DFT results

Q: What does r2SCAN+rVV10 with HSE06 band edges give for monolayer ZrS<sub>2</sub> supported on RuO<sub>2</sub> (110) (remark: this method failed a lab check: a barrier's change between two contacts, against spectra)?
A: The electron barrier is 0.541 eV and the hole barrier is 1.44 eV.

Task: estimate the r2SCAN result for Al<sub>2</sub>Ag<sub>3</sub>Zr<sub>2</sub> in Cmmm (remark: metallic, and in good metals electrons carry most of the heat).
Answer: bulk over shear modulus 2.48, longitudinal sound speed 4.70 km/s, transverse sound speed 2.41 km/s, mean sound speed 2.70 km/s, Debye temperature 304 K and minimum lattice thermal conductivity 0.76 W/(m K)

Task: estimate the r2SCAN+rVV10 result for GeSiTe<sub>3</sub> in P-31m.
Answer: highest phonon frequency 472 cm-1, mean phonon frequency 143 cm-1, Debye temperature of the mean phonon frequency 275 K, widest phonon gap 115 cm-1, zero point energy 26.7 meV/atom and isochoric specific heat at 298 K 0.243 J/(g K)

Task: estimate the r2SCAN+rVV10 result for AgYCaTe<sub>3</sub> in P2<sub>1</sub>/m.
Answer: band centre from the valence band top (filled shells, Te 5p) -2.35 eV

Q: What does HISS give for Tl<sub>3</sub>CuP<sub>2</sub>Te<sub>2</sub> in P-4m2?
A: The calculated band gap is 0.00 eV.

Task: estimate the rVV10 result for BiSbSTeSe in Cm.
Answer: volume 30.3 Å³/atom

Q: What does HSE06 with spin-orbit coupling where it matters, averaged at 300 K, over all directions give for V<sub>2</sub>Hg<sub>3</sub>O<sub>6</sub> in P2<sub>1</sub>/c?
A: The mean hole mass in HSE06 is 0.80 mₑ.

Task: estimate the LDA result for orthorhombic InS in Pnnm.
Answer: formation energy -0.63 eV/atom
When it is measured, the formation enthalpy is -138.1 kJ/mol (298.15 K).

Task: estimate the r2SCAN+rVV10 with HSE06 band edges result for Rb2PtCl6(100) on a ScNbO4(010) substrate.
Answer: valence offset (film less substrate) 0.606 eV and conduction offset (film less substrate) -1.51 eV

Task: estimate the r2SCAN+rVV10+SOC result for Hf3Pd3Zn2 in P63/mcm.
Answer: density of states within about 0.4 eV of the Fermi level 0.592 states/eV per atom

Task: estimate the r2SCAN result for Sn<sub>2</sub>InSc in P4/mmm.
Answer: colour CIELAB (L*) 84, colour CIELAB (a*) 1, colour CIELAB (b*) 9 and colour CIELAB (C*) 9

Q: What does r2SCAN give for In<sub>5</sub>AgAuPd<sub>5</sub> in Cm (remark: doubtful: it includes the strain energy of another functional's geometry)?
A: The formation energy is -0.40 eV/atom.

Task: estimate the r2SCAN result for SmIrSi3 in I4mm.
Answer: resistivity times mean free path along worst axis 20.4 ×10⁻¹⁶ Ω m²

Q: What does PBEsol on HSE06 bands give for hole carriers in molybdenite (molybdenum disulfide) in P6<sub>3</sub>/mmc?
A: The density of states mass of all valleys at 300 K is 0.71 m_e, the effective density of states at 300 K is 1.5 ×10¹⁹ per cm³, the modelled Seebeck coefficient at 1e18 per cm3 at 300 K is 400 μV/K, the modelled highest power factor at 300 K is 28 μW/(cm K²), the electronic permittivity is 10.7 and the static permittivity is 10.8.

Task: estimate the HSE06 result for delta-zinc dicyanoaurate.
Answer: calculated band gap 3.71 eV

Q: What does r2SCAN give for Cs2SiO2(OH)2 in P-1?
A: The electron mass (at 18° from the normal to the ac plane) is 0.40 m_e, the electron mass (at 10° from a) is 0.45 m_e and the electron mass (at 21° from [011]) is 0.51 m_e.

Q: What does TASK give for PtMnSe<sub>3</sub>S in Pm (parallel spins)?
A: The largest spin moment on one atom is 3.682 μB.

Task: estimate the PBEsol result for BaGe7P12 in R-3 (+2% biaxial strain in the (0001) plane).
Answer: energy relative to the unstrained cell 5.699 meV/atom and mean in-plane stress, positive in tension 2.131 GPa

Q: What does r2SCAN give for Lu<sub>2</sub>BaSe<sub>4</sub> in Pnma?
A: The electronic permittivity by r2SCAN is 6.31.

Task: estimate the PBEsol result for Sn<sub>2</sub>MoHfS<sub>8</sub> in C2/m.
Answer: lowest optical phonon at the zone centre (negative if imaginary) -65.03 cm⁻¹

Task: estimate the r2SCAN result for TiVGe4 in F222 (+2.4% biaxial strain in the (001) plane, other dimensions held).
Answer: calculated band gap 0.00 eV

Q: What does r2SCAN give for Gd3BiO7 in Cmcm?
A: The Curie Weiss temperature is -15 K.

Q: What does r2SCAN shifted to the HSE06 gap with spin–orbit coupling give for MgRb<sub>2</sub>Po<sub>2</sub> in Ibam?
A: The refractive index at 589 nm (along a) is 2.49, the refractive index at 589 nm (along b) is 2.52 and the refractive index at 589 nm (along c) is 2.58.

Q: What does r2SCAN shifted to the HSE06 gap give for LiAgPdCl6 in P42nm?
A: The calculated onset above band gap is 0.03 eV, the onset of direct absorption at 10 per μm is 1.16 eV, the direct absorption at 589 nm is 47 per μm and the efficiency of an ideal solar cell 0.5 μm thick by direct absorption is 32.4 %.